r2SCAN run on LaFe6Ni2TlSb24 (R-3), temperature: 300 finished: lattice thermal conductivity along c at 300 K by the Boltzmann equation in r2SCAN = 2.62 W/(m K)
r2SCAN run on Ag2CuTaTe4 (P-42m), temperature: 300 finished: lattice thermal conductivity along c at 300 K by the Boltzmann equation in r2SCAN = 3.20 W/(m K)